CuAu-I Ga0.5Al0.5As, -1.2% biaxial strain in the (110) plane / PET-MAD-S 1.6 (machine-learned potential) / volume per atom: 22.6 A^3/atom
alpha-cristobalite SiO2 [P41212], +1.5% biaxial strain in the (001) plane / DFT (PBEsol) / static relative permittivity: 4.0 [lab value: unstrained SiO2 (cristobalite, P41212): static permittivity 3.81 (ceramic, microwave frequency)]
Cd2CaAs2 [P-3m1] / HSE06 hybrid DFT / calculated band-gap energy: 1.15 eV
AlNiCe [P-62m] / r2SCAN meta-GGA / E_form: -0.55 eV per atom
Li2SnGe2 [P4/mbm] / r2SCAN meta-GGA / E_form: -0.15 eV per atom
HgTiMoO6 [Cm] / r2SCAN+D4 / volume per atom: 12.8 A^3/atom
BiSbSTe2 [R3m], 2D form, 3 layers / MACE-MPA-0+D3(BJ) (machine-learned potential) / energy of cleavage: 0.48 J/m2
TaAl5 [P6322] / DFT (PBEsol) / crystallographic density D_x: 5.466 g/cc / mean NN distance: 2.778 Å / lattice parameter along the a axis: 4.981 Å / lattice parameter c: 8.930 Å / mean distance d_avg of the 12 nearest atoms from the Ta site: 2.825 Å
PtCu3 [Pm-3m] / r2SCAN meta-GGA / ħω_p (directional average): 6.805 eV / ⟨ρλ⟩ (orientational average): 8.806 10⁻¹⁶ Ω m²
Ti2TaHfN4 [I-4m2] / DFT (PBE) / density of states within about 0.2 eV of the Fermi energy: 0.435 states/eV per atom
FeMnO3 [R-3] / r2SCAN+U / E_form: -1.79 eV per atom
Pt2GdSr [Pmmn] / r2SCAN meta-GGA (remark: the magnetic order is undecided) / largest local moment: 7.03 μ_B / magnetization: 0.00 T / abs((N_↑ − N_↓)/(N_↑ + N_↓)) at E_F: 0.0 % / energetic preference for ferromagnetism over the lowest-lying alternative ordering: -2 meV per magnetic atom
Ag6Ti11 [I4/mmm] / r2SCAN meta-GGA / crystallographic density D_x: 6.69 g/cc / decomposition energy ΔE_d (compound minus competing phases): 22 meV atom⁻¹ / E_coh: 4.07 eV per atom / N(E_F): 0.68 per eV per atom
HgRbGeF6 [P-1] / HSE06 hybrid DFT (remark: without LO-TO splitting) / top zone-centre optical mode: 672 cm⁻¹
ordered Cd0.5Zn0.5Te [R3m] / GLLB-SC / hole effective mass (harmonic mean over directions): 0.209 m_0
wurtzite AlN [P63mc], +1% biaxial strain in the (0001) plane / HSE06@PBE / calculated smallest direct gap: 5.326 eV [lab value: unstrained AlN (wurtzite, P63mc): band gap 6.2 eV (300 K, direct)]
sulvanite NbCu3Se4 / r2SCAN meta-GGA / conduction-band effective mass: 1.07 m_0
cubic double perovskite CoSr2SbO6, no spin / DFT (PBE) / crystallographic density D_x: 6.12 g/cc / E_coh: 4.84 eV per atom / N(E_F): 0.61 per eV per atom
PtGeS [Pca21] / r2SCAN+rVV10 / incompressibility: 154 GPa
Y2Ti3O9 [P-3c1] / r2SCAN meta-GGA / magnetic moment: 0.00 μ_B/atom
HgLi2SiO4 [Pnma], temperature: 300 / Boltzmann equation in r2SCAN / orientation-averaged phonon thermal conductivity at room temperature from r²SCAN Boltzmann transport calculations: 3.22 W/(m K) / smallest principal value of the lattice thermal conductivity tensor at room temperature calculated with the r²SCAN functional: 2.49 W/(m K) / lattice thermal conductivity anisotropy κ_max/κ_min at room temperature (r2SCAN): 1.8 / average frequency-normalised phonon broadening at room temperature at the r2SCAN level: 2.6 % / proportion of κ_L due to wave-like phonon tunnelling at room temperature (Boltzmann equation, r2SCAN): 14 %
Bi2BaO6 [P-31m] / rev-vdW-DF2 / crystallographic density D_x: 6.81 g/cc / decomposition energy ΔE_d (compound minus competing phases): 10 meV atom⁻¹
Ca3C6ICl5 [R3m] / r2SCAN+rVV10 / shear modulus of elasticity: 23 GPa / Young's modulus: 58 GPa
rock-salt SrSe [Fm-3m] / HSE06@PBE / calculated smallest direct gap: 3.728 eV [lab value: smallest direct gap 4.47 eV (NaCl structure, 2 K, at X)]
BaLiAs [P63/mmc] / DFT (PBEsol) (remark: without LO-TO splitting) / top zone-centre optical mode: 345 cm⁻¹
FeOF [Cmcm] / r2SCAN+U / calculated band-gap energy: 2.04 eV
4H-SiC, doped with 10^19.5 cm⁻³ Be and 10^19.5 cm⁻³ Sn, grown at 1925 °C with anion share 1 / VASP (PBEsol) / acceptor ionisation energy: 0.293 eV
In2LiSb [P4/mmm] / r2SCAN meta-GGA / volume per atom: 24.0 A^3/atom
Al3BN4 [I-42m] / r2SCAN meta-GGA / magnetic moment: 0.00 μ_B/atom
Ga5CoSc [P4/mmm] / DFT (PBE) / volume per atom: 16.3 A^3/atom
ordered SnS1.5Se0.5 [Imm2], nitrogen on the sulfur site (NS) (site 3 of 3), 1 in 12 / r2SCAN meta-GGA / substitutional energy: 2.70 eV
TlHBr2 [I4/mcm] / r2SCAN+rVV10 / E_form: -0.62 eV per atom